Computed values

AlB2-type VB₂ (P6/mmm) by GGA-PBEsol -> single-crystal elastic constant C13 134.5 GPa, single-crystal elastic constant C33 511.5 GPa, single-crystal elastic constant C44 243.0 GPa, νH 0.167, polycrystalline longitudinal sound velocity 11.06 km s⁻¹, vt (polycrystal) 6.993 km s⁻¹
RuNi (R-3m) by GGA-PBEsol -> single-crystal elastic constant C13 155.2 GPa, single-crystal elastic constant C33 510.8 GPa, single-crystal elastic constant C44 138.6 GPa, νH 0.285, polycrystalline longitudinal sound velocity 6.569 km s⁻¹, vt (polycrystal) 3.603 km s⁻¹